Calculated properties

compound	symmetry	functional	result
Ni2LuCaAs2	#164	DFT-PBEsol	cell volume V 106.9 Å³; number of atoms in the cell 6; volume per atom 17.81 Å³
WCoLiCl6	#3	r2SCAN+U	unit cell volume (Z = 2) 419.8 Å³
ZrGeSi2O8	#156	DFT-PBEsol	volume of the unit cell (12 atoms) 249.6 Å³
ZnAuZr	#38	SevenNet-0 (machine-learned potential)	cell volume V (6 atoms) 110.9 Å³
SnPbGeTe3	#156	r2SCAN+rVV10	cell volume 185.4 Å³; number of formula units Z 1
CuAgB2S4	I-4	PET-OMAD-S (machine-learned potential)	unit cell volume 236.0 Å³; number of atoms in the cell 16
MnCeSi2	#63	DFT-r2SCAN	conventional cell volume 298.6 Å³; number of formula units Z 4; volume per atom 18.66 Å³
vacancy-ordered double perovskite HfCs2I6	-	DFT-r2SCAN	volume of the unit cell 1644 Å³; number of atoms in the cell 36
NH4MgPO4·6H2O	Pmn21	r2SCAN+rVV10	unit-cell volume 464.6 Å³; number of formula units Z 2
wurtzite InN	#186	DFT-PBEsol	unit cell volume (4 atoms) 62.11 Å³; volume per atom 15.53 Å³
Hf3CrSc3N8	#166	DFT-PBEsol	unit cell volume (hexagonal axes) 515.6 Å³; number of atoms in the cell 45
Mn3Si4	#139	PET-OMat-S (machine-learned potential)	conventional cell volume 156.7 Å³; number of formula units Z 2
MoWTaHf	#35	SG4	conventional cell volume 136.9 Å³; number of formula units Z 2
Mg2SiSe4	#62	HSEsol	cell volume V (28 atoms) 640.4 Å³
Re2W6Cr3	#12	HISS	conventional cell volume 318.2 Å³; number of atoms in the cell 22
PdCoFe	#156	DFT-PBEsol	conventional cell volume (Z = 1) 37.03 Å³
ScAl	P4	DFT-r2SCAN	unit cell volume (52 atoms) 1005 Å³
InLaSi2	#164	r2SCAN+SOC	unit cell volume 190.0 Å³; number of formula units Z 2; volume per atom 23.75 Å³
La8AsP3Se4	#5	DFT-r2SCAN	unit cell volume 909.3 Å³; number of formula units Z 2
Zr3Hf5O4	#8	DFT-HSE06	cell volume V (24 atoms) 371.1 Å³; volume per atom 15.46 Å³
AlMn	#221	DFT-PBEsol	unit-cell volume 24.75 Å³; number of formula units Z 1; volume per atom 12.37 Å³
LiN3	#191	DFT-r2SCAN	unit-cell volume 114.8 Å³; number of formula units Z 2
Os2Ta2Ti	#166	DFT-PBE	volume of the unit cell (hexagonal axes, Z = 3) 241.3 Å³
Ni8LaSr2CsP8	#129	DFT-r2SCAN	cell volume (Z = 2) 707.2 Å³